Be8Ge7AsP16 (space group P-4) was studied in r2SCANh, where its density equals 3.43 g/cm3.

Hg3Rb2Te2 (space group C2/m) was studied in r2SCAN+rVV10, where its enthalpy of formation equals -0.6 eV/atom.

AuMg2Pd4Sb (space group R-3m) was studied in DFT-r2SCAN, where its absorption cross section per unit volume of a small sphere in water from 400 to 700 nm equals 26 μm²/μm³ and its absorption cross section per unit volume of a small sphere in water from 700 to 1350 nm equals 6.6 μm²/μm³.

the single-layer SnSe/TiN (110) interface was studied in r2SCAN+rVV10 (remark: the sheet didn't stay whole), where its work of separation without relaxation equals 3.22 J m⁻², its work function Φ of the contact equals 3.05 eV and its vacuum level with the sheet relative to that without it equals 1.60 eV.

Within PBEsol with spin–orbit coupling, Hf2S (dihafnium sulfide) (space group P-3m1) is found to have a TCR at 300 K of 0.36 % per K, a resistivity ρ at T = 77 K of 4.1 μΩ-cm, an electrical resistivity ρ at 300 K of a 8 nm wire oriented along the most favourable of the three axes of 35 μΩ-cm, a current-weighted electron mean free path at 300 K of 12 nm, a τ_Drude (300 K) of 19 fs and an electronic part of the thermal conductivity at 300 K derived from the electrical resistivity via the W–F law of 30 W m-1 K-1.

MnPdTe4 (space group C2/m) was studied in r2SCAN+rVV10, where its largest sphere-integrated spin magnetic moment equals 3.70 μB.

AuTa (space group P4/mmm) was studied in DFT-r2SCAN, where its lattice parameter a equals 2.889 angstrom, its c lattice constant equals 4.148 angstrom, its density equals 18.13 g/cm3, its mean nearest-neighbour (NN) spacing equals 2.889 angstrom and its mean bond length at the Au site for 12-fold coordination equals 2.903 angstrom.

HfIr2Ta (space group P4/mmm) was studied in DFT-r2SCAN, where its free-carrier plasma frequency equals 6.07 eV, its r.m.s. Fermi speed equals 6.00 ×10⁵ m/s, its figure of merit ρ_0λ equals 8.58 ×10⁻¹⁶ Ω m², its lowest plasma frequency ω_p equals 5.34 eV, its largest intraband plasma frequency equals 6.41 eV and its resistivity scaling figure of merit ρλ for the best axis equals 7.71 ×10⁻¹⁶ Ω m².

Within DFT-r2SCAN, La2Rh4PdSn3 (space group P-4m2) is found to have an interband contribution to ε_2 at 0.5 eV of 54, an interband contribution to ε_2 at 0.75 eV of 52, an interband contribution to ε_2 at 1 eV of 41, an interband contribution to ε_2 at 1.25 eV of 31, an interband contribution to ε_2 at 1.5 eV of 26 and an interband contribution to ε_2 at 2 eV of 17.

Within r2SCAN+rVV10 with HSE06 band edges, Fm-3m Cu(110) on Fd-3m Gd2Ti2O7(110), fit 2 (remark: this method failed a lab check: a barrier's change between two metals on one substrate; 4f levels left out) is found to have an n-type SBH of 0.722 eV and a p-type SBH of 3.77 eV.

Within DFT-r2SCAN, FeMnSi2Zr (space group I-4m2) is found to have an enthalpy of formation of -0.6 eV/atom.

CaLa2Ni3Pt6 (space group R-3m) was studied in DFT-r2SCAN, where its per-atom electron population of the occupied La(5d) states equals 2.3, its occupied La 5d band centre relative to E_F equals -3.24 eV, its per-atom electron population of the occupied La(4f) states equals 0.2, its occupied La 4f band centre relative to E_F equals -2.41 eV, its per-atom electron population of the occupied Ni(3d) states equals 8.9 and its occupied Ni 3d band centre relative to E_F equals -1.55 eV.

Within DFT-r2SCAN, As4Mn5 (space group Cmc21) is found to have a largest atomic magnetic moment of 3.99 μB, a magnetisation μ_0M of 0.28 T, an absolute value of the spin polarization at E_F of 7 % and an energy of the lowest non-ferromagnetic order relative to the ferromagnetic state of -107 meV per magnetic atom.

Br8Cs3Mg2Tl (space group P-3m1) was studied in r2SCAN+rVV10, where its E_above_hull equals 78 meV atom⁻¹, its cohesive energy of the solid equals 3.16 eV/atom, its density equals 3.90 g/cm3 and its DFT+SOC formation energy equals -1.700 eV/atom.

Within DFT-r2SCAN, a neutral vacancy on the Cu sublattice (site 2 of 7) in Cu13Pd2 (space group P-1) (30-site supercell) is found to have a density of electronic states g(E) within roughly 0.4 eV on either side of the Fermi level of 0.304 states/eV per atom.

Within DFT-r2SCAN, HfInTiZn (space group P4mm) is found to have a per-atom electron population of the occupied Hf(5d) states of 3.4, an occupied Hf 5d band centre relative to E_F of -1.79 eV, a per-atom electron population of the occupied Ti(3d) states of 3.0, an occupied Ti 3d band centre relative to E_F of -1.48 eV, a per-atom electron population of the occupied Zn(3d) states of 9.9 and an occupied Zn 3d band centre relative to E_F of -7.24 eV.

Nowotny–Juza lithium zinc phosphide was studied in HSEsol, of the electrons alone, at long wavelengths, where its birefringence magnitude equals 0.000 and its refractive index (RI) equals 2.903.

A Zr atom occupying a La lattice site in layered perovskite BaIn2La2O7 (optimal growth conditions for forming the defect) was studied in r2SCAN with HSE06 band edges, where its ΔE_f(q = +1) with the Fermi energy at the VBM equals -0.92 eV and its ΔE_f(q = -1) with the Fermi energy at the VBM equals 6.40 eV.

Within DFT-r2SCAN, Cl4Cs2RbTl (space group I4/mmm) (-1% axial strain in the [001] direction) (remark: without LO-TO splitting) is found to have a highest phonon wavenumber at q = 0 (without LO–TO splitting) of 147 1/cm.

Within r2SCAN shifted to the HSE06 gap, Pd2PuO6 (space group P-31m) is found to have an energy at which direct absorption first reaches 1 per micrometre of 2.84 eV, a calculated absorption edge offset above E_g of 0.07 eV, an energy at which direct absorption first reaches 10 per micrometre of 2.84 eV, a linear absorption coefficient (direct transitions, 589 nm) of 0.00 per μm and a theoretical maximum power conversion efficiency of a 0.5 μm thick solar cell from direct absorption of 6.2 %.

The 119Sn Mössbauer spectrum of AgCaLaSn (space group F-43m) was studied in DFT-r2SCAN, where its Sn Mössbauer isomer shift with respect to CaSnO3 or SnO2 equals 1.97 mm/s and its tin quadrupole splitting Δ equals 0.00 mm/s.

Fm-3m InTe(111) on R-3c InF3(01-12) was studied in r2SCAN+rVV10, where its minimum atom–atom distance between film and substrate equals 2.21 angstrom and its interfacial dipole equals -0.851 eV.

An interstitial H atom in La2MoO6 (space group I41/acd) (optimal growth conditions for forming the defect) was studied in r2SCAN with HSE06 band edges, where its defect formation energy with E_F halfway between the VBM and CBM equals 0.50 eV.

a-Zr0.58La0.25Hf0.17O1.88 was studied in r2SCAN+rVV10 (remark: a learned potential made the glass), where its high-frequency dielectric constant equals 4.50 and its static dielectric constant ε_0 equals 25.1.

monoclinic Cu2SiS3 (010) on a cubic BaSnO3 (110) substrate, coincidence cell 2 was studied in r2SCAN+rVV10, where its work of separation W_sep equals 1.48 J m⁻², its minimum atom–atom distance between film and substrate equals 1.59 angstrom and its interfacial dipole equals 0.834 eV.

Within r2SCANh, ordered Na0.5Li0.5GaTe2 (space group I-4) is found to have a calculated lowest direct bandgap of 2.61 eV, a calculated E_g (with SOC) of 2.35 eV, a density of 4.39 g/cm3 and a decomposition energy (negative if stable) of 18 meV atom⁻¹.

HfMgO6Sc2 (space group R3) was studied in DFT-r2SCAN (remark: signs depend on the cell's orientation), where its e11 component of the piezoelectric stress tensor equals 0.08 C/m2, its e14 component of the piezoelectric stress tensor equals 0.21 C/m2, its e15 component of the piezoelectric stress tensor equals -0.04 C/m2, its e22 component of the piezoelectric stress tensor equals 0.04 C/m2, its e31 component of the piezoelectric stress tensor equals -0.17 C/m2 and its e33 component of the piezoelectric stress tensor equals -0.27 C/m2.

Within DFT-r2SCAN, CuGaZn (space group Pnma) is found to have an unsigned quadrupole coupling constant (QCC) of Zn of 15.2 MHz, a frequency of the uppermost Zn NQR line of 4.46 MHz, an EFG tensor eigenvalue V_zz for Ga of -7.71 ×10²¹ V/m², a Ga-site field-gradient asymmetry parameter of 0.39, an unsigned quadrupole coupling constant (QCC) of Ga of 31.9 MHz and a frequency of the uppermost Ga NQR line of 16.3 MHz.

Within DFT-r2SCAN, Ba6PtRh2 (space group P-31m) is found to have a C11 of 37.8 GPa, a C12 of 19.9 GPa, a C13 of 16.5 GPa, a C33 of 35.9 GPa, a C44 of 9.9 GPa and a C15 of -0.2 GPa.

SrCaTeSe (space group R3m) was studied in r2SCAN+rVV10, where its root-mean-square displacement of selenium along the c axis at 298 K equals 0.098 angstrom and its rms displacement of Se perpendicular to c at 298 K equals 0.098 angstrom.

Within DFT-HSE06, a Sr atom occupying an Ag lattice site in AgBi2InS5 (space group Cmc21) is found to have a (0/+) CTL above the VBM of 1.86 eV and a donor ionization energy (0/+) of 0.00 eV.

Within DFT-r2SCAN, Co2Rh3V3 (space group Immm) (remark: metallic, and in good metals electrons carry most of the heat) is found to have a Pugh's ratio B/G of 2.22, a longitudinal wave velocity of 5.80 km s⁻¹, a transverse speed of sound of 3.08 km s⁻¹, an average sound velocity of 3.44 km s⁻¹, a Debye temperature T_D of 438 K and a κ_min of 1.2 W m-1 K-1.